## In0.25Ga0.75As0.8125Sb0.1875/In0.875Ga0.125As on InP(110)
HSE06 with spin–orbit coupling results
conduction-band offset (In₀.₈₇₅Ga₀.₁₂₅As minus In₀.₂₅Ga₀.₇₅As₀.₈₁₂₅Sb₀.₁₈₇₅): -0.173 eV
valence-band offset (In₀.₂₅Ga₀.₇₅As₀.₈₁₂₅Sb₀.₁₈₇₅ minus In₀.₈₇₅Ga₀.₁₂₅As): 0.054 eV
calculated bandgap of In₀.₂₅Ga₀.₇₅As₀.₈₁₂₅Sb₀.₁₈₇₅: 0.529 eV
calculated bandgap of In₀.₈₇₅Ga₀.₁₂₅As: 0.410 eV

## K5Pb2F13 (C2/m)
DFT (r2SCAN) results
E_hull: 1 meV/atom
E_coh per atom: 3.73 eV/atom
density: 4.07 g/cm^3
DFT+SOC formation energy: -2.636 eV/atom

## Sr₂CoHfO₆ (P4/mmm)
hybrid DFT (HSE06) results
calculated single-spin-channel band gap: 2.08 eV

## rock-salt niobium(IV) carbide (Fm-3m), under uniaxial strain of +2.25% in the [111] direction, other dimensions fixed
DFT (r2SCAN) results
softest optical mode frequency at q = 0 (negative if unstable): 482.4 cm⁻¹

## Ta₂W₃Ge (Cmmm)
DFT-PBEsol results
V/N: 16.0 Å³/atom

## LaAlO3, O migration by the vacancy mechanism, rhombohedral, charge +2
RPA+ on HSE06's orbitals results
remark: not checked against measurements
migration energy for a single jump over the second-shortest distance (2.70 Å): 0.79 eV

## Sb4TeSe3Br4 (P3m1)
rVV10 results
hole effective mass (harmonic mean over directions): 0.577 mₑ

## Be₂Ge₂As₃P (C2), Be–Ge exchange defect, charge: 0
DFT (r2SCAN) results
swap energy ΔE_swap for two nearby atoms: 0.87 eV

## FrFeF6 (R-3), on the lattice of FrOsF6
SCAN+rVV10 results
maximum site-projected spin moment: 2.384 μ_B

## PtCo₄Pd (P2/m)
hybrid DFT (HSE06) results
V/N: 13.6 Å³/atom

## La₃AgSnS₇ (P6₃), 600 K
DFT (r2SCAN) results
a-axis κph within one 100 nm crystallite: 0.65 W m⁻¹ K⁻¹
κL ∥ b (within one 100 nm grain): 0.65 W m⁻¹ K⁻¹
intragrain lattice thermal conductivity along c for a grain size of 100 nm: 1.0 W m⁻¹ K⁻¹

## Ba₄Nb₂O₉ (P6₃/m), n-type conduction
r²SCAN with spin–orbit coupling results
Seebeck coefficient α for a doping density of 1e+18/cm³ at 300 K: -610 μV K⁻¹
Seebeck coefficient α for a doping density of 1e+19/cm³ at 300 K: -412 μV K⁻¹
Seebeck coefficient α for a doping density of 1e+20/cm³ at 300 K: -218 μV K⁻¹
Seebeck coefficient α for a doping density of 1e+21/cm³ at 300 K: -65 μV K⁻¹

## Si₀.₅₈₅C₀.₄₁₅:H glass (35 at.% H, 2.136 g/cm3)
r²SCAN+rVV10 results
remark: a learned potential made the glass
modulus of elasticity: 110.180 GPa
bond length averaged over all bonds: 1.937 Å
formation energy E_f: 0.074 eV/atom
calculated pressure: -0.441 GPa

## PdPtTe₃ (R-3m)
r²SCAN+rVV10 results
Pd-4d N(EF) per eV per Pd atom: 0.25
Pt-5d N(EF) per eV per Pt atom: 0.13
Te-5s N(EF) per eV per Te atom: 0.020
Te-5p N(EF) per eV per Te atom: 0.34

## ordered Ge₀.₅Si₀.₅O₂ (P3₁21), Cl-on-O substitution (ClO), 6c site (0.13, 0.72, 0.79), most favorable growth conditions for this defect
r²SCAN with HSE06 band edges results
ΔHf (EF = E_VBM + Eg/2): 1.61 eV

## MnCu₂TeO₆ (R3)
mBEEF results
remark: doubtful: it includes the strain energy of another functional's geometry
ΔHf: -1.11 eV/atom

## LiUO₂(PO₄)·4H₂O (P4/n)
r²SCAN+rVV10 results
EFG Vzz (Li): 0.066 ×10²¹ V/m²
electric field gradient asymmetry η at the lithium nucleus: 0.00
absolute value of the nuclear quadrupole coupling constant of lithium: 0.064 MHz
highest-frequency Li NQR line: 0.032 MHz
EFG Vzz (U): 96.5 ×10²¹ V/m²
electric field gradient asymmetry η at the uranium nucleus: 0.00

## YIn₂Ga (P4/mmm)
DFT (r2SCAN) results
resistivity–mean free path product along the worst axis: 14.3 ×10⁻¹⁶ Ω m²

## SrRh₅As₂ (Immm), (011) surface plane, Sr termination above Rh
DFT (r2SCAN) results
vacuum work function: 2.60 eV

## Nb₄OTe₉I₄ (C2/c)
r²SCAN+rVV10 results
m*_DOS (electrons): 3.8 mₑ
effective density of states for electrons at T = 300 K: 1.9e+20 cm⁻³
E_CB2 − E_CB1: 0.00 eV
effective mass of holes: 1.1 mₑ
hole DOS mass mdh: 2.0 mₑ
effective density of states in the valence band at 300 K: 7.2e+19 cm⁻³

## SrMgZn₂ (R-3m), in the SrMgCu₂ lattice
DFT (r2SCAN) results
softest optical mode frequency at q = 0 (negative if unstable): 93.72 cm⁻¹
phonon contribution to the basal-plane electrical resistivity at 300 K: 13.85 μΩ-cm
ρc (phonon-limited, 300 K): 36.09 μΩ-cm
electron-phonon interaction constant lambda: 0.452
conduction-electron mean free path at 300 K: 7.579 nm

## Y₅S₄ (R-3m)
DFT (r2SCAN) results
distance between the nearest yttrium and sulfur atoms: 2.73 Å

## TiIrZnGa (F-43m), (110) surface, 10.8 Å film
WC results
vacuum work function: 4.49 eV

## CsEuS₂ (R-3m), (11-20) surface plane, 4.1 Å thick film
DFT-PBEsol results
maximum site-projected spin moment: 6.242 μ_B